Calculated properties

- rhombohedral Hf₃N (space group R-3c, #167): r2SCAN+SOC cell volume V (hexagonal axes) 414.9 Å³, number of formula units Z 6
- orthorhombic Mg₅Ag₆In (space group Immm, #71): r2SCAN+SOC unit cell volume 437.2 Å³, number of atoms in the cell 24
- tetragonal MoNi₅Si₆ (space group P4mm, #99): PET-OMat-S (machine-learned potential) conventional cell volume 145.2 Å³, number of formula units Z 1
- cubic MnCo₂Pb (space group Fm-3m, #225): PBEsol unit cell volume 217.0 Å³, number of formula units Z 4, volume per atom 13.56 Å³
- NaCl-type ThGe: r2SCAN cell volume 226.2 Å³, number of formula units Z 4, volume per atom 28.27 Å³
- triclinic TaNbAs₂P₂ (space group P-1, #2): TM unit cell volume 201.2 Å³, number of formula units Z 2
- trigonal Mg₂Pd₃Sn (space group P-3m1, #164): optB88-vdW cell volume V (6 atoms) 100.2 Å³
- Rb2Sn(IO3)6 (space group R-3): r2SCAN unit cell volume (hexagonal axes, Z = 3) 1330 Å³
- trigonal Ba₂Rh (space group P-3m1, #164): r2SCAN unit cell volume 385.4 Å³, number of formula units Z 3
- Na3PSe3 (space group P213): PET-OMAD-S (machine-learned potential) volume of the unit cell 679.6 Å³, number of formula units Z 4, volume per atom 24.27 Å³
- rhombohedral BaCo₂P₂O₈ (space group R-3, #148): PBE volume of the conventional unit cell (hexagonal axes) 486.5 Å³, number of atoms in the cell 39
- tetragonal Ba₂CdSe₂F₂ (space group P-4m2, #115): r2SCAN unit-cell volume (Z = 1) 175.7 Å³, volume per atom 25.10 Å³
- trigonal ZrSi₄C₅ (space group P3m1, #156): GFN1-xTB (tight binding) unit cell volume (10 atoms) 123.6 Å³, volume per atom 12.36 Å³
- TaNb2Rh3 (space group P4/mmm): r2SCAN cell volume 93.78 Å³, number of atoms in the cell 6
- tetragonal SnGeSi₆ (space group I-4, #82): r2SCAN conventional cell volume 351.5 Å³, number of atoms in the cell 16, volume per atom 21.97 Å³
- hexagonal Ti₂AlN (space group P6₃/mmc, #194): PBEsol unit cell volume 103.0 Å³, number of formula units Z 2
- orthorhombic V₂Cu₃Ni₃ (space group Pmmm, #47): r2SCAN volume of the conventional unit cell (Z = 1) 94.51 Å³
- tetragonal CaPd₂P₂ (space group P4/mmm, #123): PBEsol conventional cell volume (5 atoms) 82.39 Å³
- orthorhombic Sr₂Cu₂In (space group Immm, #71): r2SCAN volume of the conventional unit cell 255.2 Å³, number of formula units Z 2, volume per atom 25.52 Å³
- cubic Te (space group Pm-3m, #221): PBE+D3(BJ) unit cell volume 31.29 Å³, number of atoms in the cell 1
- cubic Y₂NiRh (space group Fm-3m, #225): r2SCAN unit cell volume 313.6 Å³, number of formula units Z 4
- tetragonal PbTiO₃ (space group P4mm, #99): PBEsol unit cell volume (Z = 1) 62.93 Å³
- orthorhombic Ba₄Hf₄O₁₁(O₂) (space group Immm, #71): r2SCAN cell volume V (42 atoms) 595.1 Å³
- rhombohedral Zn₂InAl₃O₈ (space group R-3m, #166): PBEsol volume of the conventional unit cell (hexagonal axes) 430.5 Å³, number of formula units Z 3
- orthorhombic TiCuZnAl (space group Pmmm, #47): BLYP unit cell volume (Z = 1) 61.25 Å³, volume per atom 15.31 Å³
- tetragonal Cr₂TeO₆ (space group P4₂/mnm, #136): r2SCAN cell volume (18 atoms) 187.2 Å³
- lonsdaleite Si: PBE cell volume (4 atoms) 81.78 Å³
- tetragonal K₂Te (space group P4/nmm, #129): WC unit cell volume (6 atoms) 243.8 Å³
- monoclinic NiAuSn₆Bi₂ (space group C2, #5): PET-OMat-S (machine-learned potential) volume of the unit cell 520.6 Å³, number of formula units Z 2
- monoclinic K₃WF₇ (space group Cm, #8): r2SCAN+U cell volume 372.5 Å³, number of atoms in the cell 22
- trigonal InBSb₂ (space group P3m1, #156): PBEsol unit-cell volume 101.3 Å³, number of formula units Z 1
- tetragonal IrO₂ (space group P4₂/mnm, #136): SCAN cell volume V (Z = 2) 63.54 Å³